First-principles data

Cd4MgSc3 in I4/mmm
functional: r²SCAN
volume of the conventional unit cell: 341.3 Å³
number of atoms in the cell: 16

P in P6/mmm
functional: r2SCAN+rVV10
unit cell volume: 14.56 Å³
number of atoms in the cell: 1

Li4Ni3MnP4O16 in Pm
functional: r2SCAN+U
unit cell volume: 281.4 Å³
number of formula units Z: 1
volume per atom: 10.05 Å³

Na3KO2 in Imma
functional: GGA-PBEsol
cell volume (24 atoms): 443.4 Å³
volume per atom: 18.47 Å³

Sc4AsTe3 in I4/mmm
functional: r²SCAN
volume of the conventional unit cell (16 atoms): 390.6 Å³
volume per atom: 24.41 Å³

B1 LiF
functional: r2SCAN+D4
unit cell volume (8 atoms): 62.59 Å³

RhPdAs in P4/nmm
functional: SevenNet-l3i5 (machine-learned potential)
cell volume: 95.01 Å³
number of formula units Z: 2

AgBaAs in P4/nmm
functional: r2SCAN+rVV10
conventional cell volume (6 atoms): 161.3 Å³

Zn2BO4H in P2_1
functional: r2SCAN+rVV10
conventional cell volume: 177.9 Å³
number of atoms in the cell: 16

TiHf2NbO8 in Cmmm
functional: GGA-PBEsol
cell volume: 283.2 Å³
number of formula units Z: 2

VO(PO4) in C2/m
functional: r2SCAN+rVV10
cell volume V (28 atoms): 342.4 Å³

AlIn2NAs2 in I-4m2
functional: GGA-PBEsol
unit cell volume (Z = 2): 260.0 Å³

MgNiGe in Pnma
functional: r²SCAN
cell volume V (12 atoms): 179.4 Å³
volume per atom: 14.95 Å³

SiGe in P6_3/mmc
functional: r²SCAN
unit cell volume: 71.45 Å³
number of atoms in the cell: 4

Sb2OSe2 in C2/m
functional: r2SCAN+D4
conventional cell volume: 482.8 Å³
number of formula units Z: 4

Sr2CoO2(BO3) in P1
functional: r2SCAN+U
unit cell volume (Z = 2): 216.9 Å³

CsCl-type CdTm in Pm-3m
functional: revPBE
volume of the conventional unit cell: 51.96 Å³
number of formula units Z: 1
volume per atom: 25.98 Å³

ZnIrBa2O6 in Fm-3m
functional: PET-OMat-S (machine-learned potential)
remark: not the ground state
cell volume V: 551.6 Å³
number of formula units Z: 4
volume per atom: 13.79 Å³

CdI2-type SiS2
functional: r2SCAN+D3(BJ)
conventional cell volume: 54.16 Å³
number of atoms in the cell: 3

V3Co2O10 in C2
functional: r²SCAN
volume of the unit cell (Z = 2): 278.1 Å³

SnNb2Ti in P4_2/mmc
functional: r²SCAN
unit cell volume (Z = 2): 147.8 Å³

PbK2Cl6 in P-3m1
functional: HSE
cell volume V (Z = 1): 285.7 Å³

Be4TeSe3 in Amm2
functional: r2SCAN-L
volume of the conventional unit cell: 310.2 Å³
number of atoms in the cell: 16
volume per atom: 19.39 Å³

cubic perovskite SrNbO3 in Pm-3m
functional: r²SCAN
unit cell volume (5 atoms): 65.83 Å³

NiCu3Se2S2 in Cmm2
functional: PET-OMat-S (machine-learned potential)
cell volume V: 315.8 Å³
number of formula units Z: 2

NaBe4Sb3 in R-3m
functional: MS1
cell volume V (hexagonal axes, 24 atoms): 489.4 Å³
volume per atom: 20.39 Å³

Ir8Mg in I4/mmm
functional: GFN1-xTB (tight binding)
unit-cell volume (18 atoms): 279.5 Å³

CoZr5Sb3 in P6_3/mcm
functional: GGA-PBEsol
unit cell volume: 360.5 Å³
number of formula units Z: 2

SnGe in P6_3mc
functional: GGA-PBE
unit cell volume: 119.8 Å³
number of formula units Z: 2

CuLi2KSe2 in P4/nmm
functional: r²SCAN
cell volume V (12 atoms): 242.9 Å³

CuNb7 in I4/mmm
functional: r²SCAN
cell volume (Z = 2): 277.4 Å³

InSr2SbN4 in C2/m
functional: PET-MAD-S 1.6+D3(BJ) (machine-learned potential)
unit cell volume (Z = 2): 228.1 Å³